Computed values

r2SCAN+rVV10 run on HgZn2Te3 (Cc) finished: mass density = 6.57 g/cm^3, decomposition energy ΔEd (compound minus competing phases) = 4 meV atom⁻¹, crystal binding energy relative to isolated atoms = 2.34 eV/atom
r2SCAN run on β-Sn (I41/amd) finished: mass density = 7.15 g/cm^3, decomposition energy ΔEd (compound minus competing phases) = 126 meV atom⁻¹, crystal binding energy relative to isolated atoms = 3.13 eV/atom, Fermi-level density of states = 0.44 per eV per atom [measured: density = 7.2984 g/cm³ (293 K), cohesive energy = 3.13 eV per atom]
r2SCAN run on monoclinic Cu11Au7Si2 (No. 5) finished: mass density = 12.79 g/cm^3, decomposition energy ΔEd (compound minus competing phases) = 31 meV atom⁻¹, crystal binding energy relative to isolated atoms = 3.84 eV/atom, Fermi-level density of states = 0.28 per eV per atom
HSE06 run on monoclinic BeHgZn2S3Se (No. 8) finished: mass density = 5.191 g/cm^3, average distance from each atom to its closest neighbor = 2.296 angstrom, lattice parameter a = 14.37 angstrom, lattice parameter b = 3.864 angstrom, lattice parameter c = 6.679 angstrom, lattice parameter β (conventional cell) = 117.2 degrees